DFT results

Compound	Space group	Functional	Result
PbCdSn2S4	I4/mmm	r2SCANh	conventional cell volume 382.6 Å³; number of formula units Z 2; volume per atom 23.91 Å³
monoclinic Sn2ZrF8	C2/m, No. 12	rVV10	conventional cell volume (22 atoms) 377.2 Å³; volume per atom 17.15 Å³
Ni2MnGa	I4/mmm	PET-OMat-S (machine-learned potential)	unit cell volume (8 atoms) 96.54 Å³
rhombohedral Sn2PTe	R-3m, No. 166	r2SCAN+rVV10	volume of the conventional unit cell (hexagonal axes, 12 atoms) 310.0 Å³; volume per atom 25.83 Å³
NiMo	P4/mmm	SevenNet-l3i5 (machine-learned potential)	unit cell volume 26.33 Å³; number of formula units Z 1; volume per atom 13.17 Å³
monoclinic BaSrI4	P21/c, No. 14	HSEsol	unit cell volume (24 atoms) 1032 Å³
rhombohedral Mn2MoN	R3m, No. 160	CHGNet 0.3.0 (machine-learned potential)	unit-cell volume (hexagonal axes, Z = 3) 133.6 Å³; volume per atom 11.13 Å³
trigonal Pb2STe	P3m1, No. 156	PBE	unit cell volume 159.3 Å³; number of atoms in the cell 4; volume per atom 39.83 Å³
tetragonal Zr4RuCo	I422, No. 97	MS2	unit cell volume (Z = 2) 229.0 Å³; volume per atom 19.09 Å³
Lu2AgC	R-3m	PBEsol	volume of the conventional unit cell (hexagonal axes, 12 atoms) 224.1 Å³
triclinic Cs3MnO3	P-1, No. 2	r²SCAN	unit-cell volume (Z = 2) 329.8 Å³
Ga5Te8	P-42m	r²SCAN	volume of the unit cell 430.0 Å³; number of formula units Z 1